Ho2O3 (C2/m), at 300 K | r2SCAN | median heat-carrier MFP 31 nm | median v$_{g}$ (heat carriers) 2.8 km/s | median lifetime of the phonons responsible for heat conduction 10 ps
NaPtIn5 (P4/mmm) | r2SCAN | ε$_{1}$ at 633 nm -23 | imaginary part of the dielectric constant at a wavelength of 633 nm 26
V$_{2}$Nb$_{2}$CN (P3m1) | PBEsol | lowest ω$_{opt}$(Γ) (< 0 if imaginary) 83.51 1/cm
Li2CdSnSe4 (I-42m) | r²SCAN+rVV10 | shear modulus G 14 GPa | Young's modulus 38 GPa
C$_{14}$H$_{3}$F$_{4}$ (P$\bar{6}$) | r2SCAN | average volume per atom 9.9 Å^3/atom
(102) Mg$_{2}$SnSiN$_{4}$ surface (I$\bar{4}$2m) | r2SCAN | valence band maximum below the vacuum level 5.09 eV
Nb$_{2}$Mn$_{3}$Pt (P6$_{3}$/mmc) | r2SCAN | E$_{f}$ -0.29 eV per atom
α-quartz SiO$_{2}$ (P3$_{2}$21), complex formed by nitrogen replacing oxygen and boron replacing silicon (N$_{\mathrm{O}}$–B$_{\mathrm{Si}}$) | r2SCAN (remark: B_Si–N_O(+3) may not be converged; B_Si–N_O(+2) has rearranged away from the named sites; the host may rearrange around B_Si–N_O(+2); the host may rearrange around B_Si–N_O(+3)) | transition level ε(3+/2+) measured from the VBM -0.69 eV
P-6m2 NbN(10-10) on R-3m LaCuO2(01-12), fit 2 | r²SCAN+rVV10 with HSE06 band edges (remark: this method failed a lab check: a barrier's change between two metals on one substrate) | Φ$_{Bn}$ 2.91 eV | Φ$_{Bp}$ 0.908 eV
HfZrMoCu (F$\bar{4}$3m) | r2SCAN | CIELAB lightness 82 | CIE 1976 a* coordinate -2 | b* value 15 | metric chroma C*$_{ab}$ 15
Mg2PbSiBi4 (I-4) | HISS | density of states N(E) averaged over approximately E$_{F}$ ± 0.2 eV 0.014 states/eV per atom
Tl$_{5}$IF$_{4}$ (C2/m) | r²SCAN+rVV10 | E$_{f}$ -1.59 eV per atom
Rb$_{2}$CaCd$_{2}$Te$_{4}$ (C2/m) | r²SCAN+rVV10 | electron effective mass 0.36 mₑ
BAsO$_{3}$ (P2$_{1}$3) | r2SCAN (remark: with most of the surface rearranged) | area-averaged γ of the equilibrium crystal shape (ECS) 0.32 J/m2 | area fraction of the dominant facet family in the Wulff shape 100 % | equilibrium morphology flatness 1 | elongation of the equilibrium crystal shape 1 | sphericity Ψ of the equilibrium particle shape 0.81 | energy of formation of a 5 nm nanocrystal -1.825 eV per atom
Ge$_{2}$Te$_{5}$ (C2/m) | PBEsol | average volume per atom 30.0 Å^3/atom
CaSc$_{2}$O$_{4}$ (Fd$\bar{3}$m) | r2SCAN | mean onsite force constant of the calcium atoms 170 N/m | mean onsite force constant of the scandium atoms 248 N/m | mean onsite force constant of the oxygen atoms 178 N/m